Simulation summary

- CaLaRu2Si4 [Pm]: r2SCAN plasma energy ħω_p 3.08 eV, v_F,rms 4.52 ×10⁵ m/s, ρ_0 × λ 25.5 ×10⁻¹⁶ Ω m², smallest principal plasma frequency 1.99 eV, maximum plasma energy ħω_p 3.66 eV, ρλ along the most favorable axis 18.1 ×10⁻¹⁶ Ω m²
- MgRuGa2 [P21/c]: r2SCAN plasma energy ħω_p 1.93 eV, v_F,rms 2.89 ×10⁵ m/s, ρ_0 × λ 43.0 ×10⁻¹⁶ Ω m², smallest principal plasma frequency 1.45 eV, maximum plasma energy ħω_p 2.43 eV, ρλ along the most favorable axis 30.1 ×10⁻¹⁶ Ω m²
- Nb2IrS6 [C2/m]: r2SCAN+rVV10 plasma energy ħω_p 2.15 eV, v_F,rms 4.66 ×10⁵ m/s, ρ_0 × λ 49.4 ×10⁻¹⁶ Ω m², smallest principal plasma frequency 0.32 eV, maximum plasma energy ħω_p 3.69 eV, ρλ along the most favorable axis 16.9 ×10⁻¹⁶ Ω m²
- Zr3C2Bi [P63/mmc]: r2SCAN plasma energy ħω_p 5.09 eV, v_F,rms 7.33 ×10⁵ m/s, ρ_0 × λ 14.4 ×10⁻¹⁶ Ω m², smallest principal plasma frequency 2.70 eV, maximum plasma energy ħω_p 5.94 eV, ρλ along the most favorable axis 10.7 ×10⁻¹⁶ Ω m²
- Ba3Mg2 [P-3m1]: r2SCAN plasma energy ħω_p 2.48 eV, v_F,rms 3.42 ×10⁵ m/s, ρ_0 × λ 29.1 ×10⁻¹⁶ Ω m², smallest principal plasma frequency 2.47 eV, maximum plasma energy ħω_p 2.51 eV, ρλ along the most favorable axis 28.4 ×10⁻¹⁶ Ω m²
- Y2Rh [Pnma]: r2SCAN plasma energy ħω_p 2.55 eV, v_F,rms 2.52 ×10⁵ m/s, ρ_0 × λ 20.7 ×10⁻¹⁶ Ω m², smallest principal plasma frequency 1.86 eV, maximum plasma energy ħω_p 3.50 eV, ρλ along the most favorable axis 11.7 ×10⁻¹⁶ Ω m²
- Hf4CoAg [P4/mmm]: r2SCAN plasma energy ħω_p 3.17 eV, v_F,rms 3.70 ×10⁵ m/s, ρ_0 × λ 20.9 ×10⁻¹⁶ Ω m², smallest principal plasma frequency 1.58 eV, maximum plasma energy ħω_p 3.72 eV, ρλ along the most favorable axis 14.9 ×10⁻¹⁶ Ω m²
- Li2UTi2Se6 [C2/m]: r2SCAN plasma energy ħω_p 0.95 eV, v_F,rms 1.56 ×10⁵ m/s, smallest principal plasma frequency 0.28 eV, maximum plasma energy ħω_p 1.21 eV
- iron monoaluminide [P4/mmm]: r2SCAN plasma energy ħω_p 4.71 eV, v_F,rms 4.66 ×10⁵ m/s, ρ_0 × λ 10.6 ×10⁻¹⁶ Ω m², smallest principal plasma frequency 4.58 eV, maximum plasma energy ħω_p 4.97 eV, ρλ along the most favorable axis 9.54 ×10⁻¹⁶ Ω m²
- HfAu8 [I4/mmm]: r2SCAN plasma energy ħω_p 4.77 eV, v_F,rms 6.12 ×10⁵ m/s, ρ_0 × λ 14.2 ×10⁻¹⁶ Ω m², smallest principal plasma frequency 4.61 eV, maximum plasma energy ħω_p 5.05 eV, ρλ along the most favorable axis 12.6 ×10⁻¹⁶ Ω m²
- Ga [P-1]: r2SCAN plasma energy ħω_p 10.70 eV, v_F,rms 15.4 ×10⁵ m/s, ρ_0 × λ 6.94 ×10⁻¹⁶ Ω m², smallest principal plasma frequency 10.02 eV, maximum plasma energy ħω_p 11.89 eV, ρλ along the most favorable axis 5.88 ×10⁻¹⁶ Ω m²
- YZrTaN3 [P21/m]: r2SCAN plasma energy ħω_p 2.78 eV, v_F,rms 3.79 ×10⁵ m/s, ρ_0 × λ 24.9 ×10⁻¹⁶ Ω m², smallest principal plasma frequency 2.09 eV, maximum plasma energy ħω_p 3.48 eV, ρλ along the most favorable axis 16.4 ×10⁻¹⁶ Ω m²
- Ti4ZnAl4 [I4/mmm]: r2SCAN plasma energy ħω_p 2.91 eV, v_F,rms 2.72 ×10⁵ m/s, ρ_0 × λ 17.0 ×10⁻¹⁶ Ω m², smallest principal plasma frequency 2.26 eV, maximum plasma energy ħω_p 3.89 eV, ρλ along the most favorable axis 10.1 ×10⁻¹⁶ Ω m²
- Sc3ZrRh4 [R-3m]: r2SCAN plasma energy ħω_p 4.88 eV, v_F,rms 4.84 ×10⁵ m/s, ρ_0 × λ 11.1 ×10⁻¹⁶ Ω m², smallest principal plasma frequency 4.82 eV, maximum plasma energy ħω_p 4.91 eV, ρλ along the most favorable axis 11.0 ×10⁻¹⁶ Ω m²
- Mg3PdAu2 [P4/mmm]: r2SCAN plasma energy ħω_p 7.77 eV, v_F,rms 11.7 ×10⁵ m/s, ρ_0 × λ 9.88 ×10⁻¹⁶ Ω m², smallest principal plasma frequency 7.35 eV, maximum plasma energy ħω_p 7.97 eV, ρλ along the most favorable axis 9.28 ×10⁻¹⁶ Ω m²
- MgNi2Ga2 [P4/mbm]: r2SCAN plasma energy ħω_p 4.71 eV, v_F,rms 6.49 ×10⁵ m/s, ρ_0 × λ 15.2 ×10⁻¹⁶ Ω m², smallest principal plasma frequency 4.42 eV, maximum plasma energy ħω_p 5.24 eV, ρλ along the most favorable axis 11.7 ×10⁻¹⁶ Ω m²
- CoIrS4 [P21/c]: r2SCAN plasma energy ħω_p 1.55 eV, v_F,rms 3.68 ×10⁵ m/s, ρ_0 × λ 80.3 ×10⁻¹⁶ Ω m², smallest principal plasma frequency 1.24 eV, maximum plasma energy ħω_p 1.91 eV, ρλ along the most favorable axis 55.1 ×10⁻¹⁶ Ω m²
- SrSn2Bi2 [P21/m]: r2SCAN+rVV10 plasma energy ħω_p 3.09 eV, v_F,rms 5.46 ×10⁵ m/s, ρ_0 × λ 30.4 ×10⁻¹⁶ Ω m², smallest principal plasma frequency 2.32 eV, maximum plasma energy ħω_p 3.80 eV, ρλ along the most favorable axis 21.9 ×10⁻¹⁶ Ω m²
- La2Pd2Si [Immm]: r2SCAN plasma energy ħω_p 2.66 eV, v_F,rms 4.52 ×10⁵ m/s, ρ_0 × λ 32.8 ×10⁻¹⁶ Ω m², smallest principal plasma frequency 2.32 eV, maximum plasma energy ħω_p 2.98 eV, ρλ along the most favorable axis 28.8 ×10⁻¹⁶ Ω m²
- Ni12InSn3 [P4/mmm]: r2SCAN plasma energy ħω_p 2.11 eV, v_F,rms 1.84 ×10⁵ m/s, ρ_0 × λ 25.6 ×10⁻¹⁶ Ω m², smallest principal plasma frequency 1.77 eV, maximum plasma energy ħω_p 2.27 eV, ρλ along the most favorable axis 22.0 ×10⁻¹⁶ Ω m²
- Y2C [P63/mmc]: r2SCAN plasma energy ħω_p 2.33 eV, v_F,rms 3.44 ×10⁵ m/s, ρ_0 × λ 32.0 ×10⁻¹⁶ Ω m², smallest principal plasma frequency 2.10 eV, maximum plasma energy ħω_p 2.43 eV, ρλ along the most favorable axis 28.4 ×10⁻¹⁶ Ω m²
- ScPt [Cmcm]: r2SCAN plasma energy ħω_p 4.93 eV, v_F,rms 4.91 ×10⁵ m/s, ρ_0 × λ 10.5 ×10⁻¹⁶ Ω m², smallest principal plasma frequency 3.60 eV, maximum plasma energy ħω_p 5.78 eV, ρλ along the most favorable axis 8.10 ×10⁻¹⁶ Ω m²
- A15 elemental tantalum: r2SCAN plasma energy ħω_p 2.48 eV, v_F,rms 3.08 ×10⁵ m/s, ρ_0 × λ 26.3 ×10⁻¹⁶ Ω m² [measured: Ta (Im-3m): plasma energy 6.2 eV]
- Sc5MgAu6 [Immm]: r2SCAN plasma energy ħω_p 4.65 eV, v_F,rms 5.36 ×10⁵ m/s, ρ_0 × λ 12.8 ×10⁻¹⁶ Ω m², smallest principal plasma frequency 3.96 eV, maximum plasma energy ħω_p 5.23 eV, ρλ along the most favorable axis 10.2 ×10⁻¹⁶ Ω m²
- Sr6RhCu [P-31c]: r2SCAN plasma energy ħω_p 1.61 eV, v_F,rms 2.38 ×10⁵ m/s, ρ_0 × λ 50.7 ×10⁻¹⁶ Ω m², smallest principal plasma frequency 1.46 eV, maximum plasma energy ħω_p 1.86 eV, ρλ along the most favorable axis 39.8 ×10⁻¹⁶ Ω m²
- In5Sn [C2/m]: r2SCAN plasma energy ħω_p 8.81 eV, v_F,rms 13.8 ×10⁵ m/s, ρ_0 × λ 9.04 ×10⁻¹⁶ Ω m², smallest principal plasma frequency 8.29 eV, maximum plasma energy ħω_p 9.41 eV, ρλ along the most favorable axis 7.92 ×10⁻¹⁶ Ω m²
- La2ScPt3Si4 [P-4m2]: r2SCAN plasma energy ħω_p 3.59 eV, v_F,rms 4.91 ×10⁵ m/s, ρ_0 × λ 19.6 ×10⁻¹⁶ Ω m², smallest principal plasma frequency 1.88 eV, maximum plasma energy ħω_p 4.20 eV, ρλ along the most favorable axis 14.7 ×10⁻¹⁶ Ω m²
- V7Al [Cmmm]: r2SCAN plasma energy ħω_p 3.05 eV, v_F,rms 2.03 ×10⁵ m/s, ρ_0 × λ 12.6 ×10⁻¹⁶ Ω m², smallest principal plasma frequency 2.57 eV, maximum plasma energy ħω_p 3.68 eV, ρλ along the most favorable axis 9.36 ×10⁻¹⁶ Ω m²
- Ga4Bi3As [R3m]: r2SCAN+rVV10 plasma energy ħω_p 0.87 eV, v_F,rms 3.63 ×10⁵ m/s, ρ_0 × λ 259 ×10⁻¹⁶ Ω m², smallest principal plasma frequency 0.41 eV, maximum plasma energy ħω_p 1.02 eV, ρλ along the most favorable axis 191 ×10⁻¹⁶ Ω m²
- Ba4SrB3N6 [Im-3m]: r2SCAN plasma energy ħω_p 1.77 eV, v_F,rms 1.68 ×10⁵ m/s, ρ_0 × λ 32.5 ×10⁻¹⁶ Ω m²
- Pd8AuSn6 [R-3]: r2SCAN plasma energy ħω_p 5.37 eV, v_F,rms 7.51 ×10⁵ m/s, ρ_0 × λ 13.5 ×10⁻¹⁶ Ω m², smallest principal plasma frequency 5.09 eV, maximum plasma energy ħω_p 5.90 eV, ρλ along the most favorable axis 11.9 ×10⁻¹⁶ Ω m²
- YCoRu2Ga4 [R-3m]: r2SCAN plasma energy ħω_p 3.38 eV, v_F,rms 3.77 ×10⁵ m/s, ρ_0 × λ 18.6 ×10⁻¹⁶ Ω m², smallest principal plasma frequency 1.70 eV, maximum plasma energy ħω_p 3.96 eV, ρλ along the most favorable axis 14.3 ×10⁻¹⁶ Ω m²